## ZrTiTe4 (space group P2/m), neutral Te vacancy (next to 2 Ti and 1 Zr), 24-atom cell
HSE06+D3(BJ) results
N(E) within ~0.4 eV of EF: 0.322 states/eV per atom